First-principles data

GaInS3 [P6_1]; DFT (r2SCAN); distance to the convex hull: 0.0 meV per atom; cohesive energy: 3.62 eV/atom; crystallographic density Dx: 3.89 g/cm3
SnY6Te3S2 [C2/m]; hybrid DFT (HSE06); theoretical band-gap energy (incl. SOC): 0.00 eV
InRh3Hf2 [P4/mmm]; DFT (r2SCAN); atomic volume: 17.1 Å3/atom
ZnPb3Se4 [P-43m]; DFT (r2SCAN); lattice parameter a: 6.539 angstrom; crystallographic density Dx: 5.956 g/cm3; average nearest-neighbour interatomic distance: 2.670 angstrom
ordered Sr0.8Ca0.2 [R-3m]; DFT (r2SCAN); d(log moment)/d(log volume): 0.04; bulk modulus: 13.1 GPa
InSmBa2Te5 [Cmc2_1]; r2SCAN+rVV10 (remark: 4f levels left out); distance to the convex hull: 0.0 meV per atom; crystallographic density Dx: 5.94 g/cm3; heat of formation with spin-orbit effects included: -1.565 eV/atom
TiRbCsBr6 [P312]; r2SCAN+rVV10 shifted to the HSE06 gap; no(589 nm): 1.95; c-axis refractive index at 589 nm: 2.02
Rb3PuO4(OH)2·H2O [P2_1/c]; r2SCAN+U; closest O–H contact distance: 0.97 angstrom; closest Pu–O contact distance: 1.87 angstrom; closest Rb–O contact distance: 2.84 angstrom
tetragonal Ta2Ni (101) on top of hexagonal NbSe2 (0001); r2SCAN+rVV10; work of separation per unit area: 2.64 J/m2; shortest interatomic distance across the interface: 2.28 angstrom; work function of Ta2Ni minus that of NbSe2: -1.37 eV
Ta2SnSrO7 [I-4m2]; HSE06+SOC; 900 K conductivity-to-relaxation-time ratio (undoped): 0.0025 ×10¹⁸ per Ω m s
Ruddlesden-Popper Ba2ZrS4 (001)/cubic CdTe (110) heterojunction; r2SCAN+rVV10 with HSE06 band edges; VBM of Ba2ZrS4 relative to CdTe: -0.74 eV; CBM of Ba2ZrS4 relative to CdTe: -0.67 eV
Sr2BaGe3O9 [P-1], temperature: 300; Boltzmann equation in r2SCAN; average lattice thermal conductivity at room temperature from the Boltzmann transport equation with r2SCAN: 1.62 W/m·K; smallest principal value of the lattice thermal conductivity tensor at room temperature from the Boltzmann transport equation with r²SCAN: 1.38 W/m·K; ratio of maximum to minimum directional lattice thermal conductivity at room temperature from the Boltzmann transport equation with the r2SCAN functional: 1.35; r2SCAN average phonon linewidth-to-frequency ratio at room temperature: 2.8 %; wave-like tunneling fraction of the lattice thermal conductivity at room temperature calculated with r2SCAN: 22 %
ordered Sn0.5Ge1.5C [P3m1], -1.6% biaxial strain in the (0001) plane; PET-OMAD-S (machine-learned potential); frequency of the lowest Γ-point optical mode (negative values denote imaginary frequencies): 81.97 cm-1
antiperovskite SnFe3N [Pm-3m]; DFT (r2SCAN); density of states at the Fermi level: 0.58 per eV per atom
glassy Al0.57Si0.23K0.2Ox; r2SCAN+rVV10 (remark: a learned potential made the glass; the cells have voids; this method failed its lab check; its conductivities tend to be low); κAF at room temperature: 0.838 W/m·K; thermal diffusivity a (T = 300 K): 0.440 mm²/s
antifluorite Mg2Ge [Fm-3m], N on Ge's site, in the growth that favours it most; r2SCAN with HSE06 band edges; E_form at the VBM (q = +1): 2.22 eV; E_form at the VBM (q = 0): 2.62 eV